r2SCAN+rVV10 gives orthorhombic C₉H₃Cl₄NO₂ (No. 19) a mean atoms-in-molecules (AIM) charge on C of 0.42 e, a mean atoms-in-molecules (AIM) charge on H of 0.13 e, a mean atoms-in-molecules (AIM) charge on O of -1.14 e, a mean atoms-in-molecules (AIM) charge on N of -1.24 e and a mean atoms-in-molecules (AIM) charge on Cl of -0.17 e.
DFT-r2SCAN predicts that V2CoIr5 (Pbam) has a mean atoms-in-molecules (AIM) charge on V of 1.38 e, a mean atoms-in-molecules (AIM) charge on Co of 0.18 e and a mean atoms-in-molecules (AIM) charge on Ir of -0.59 e.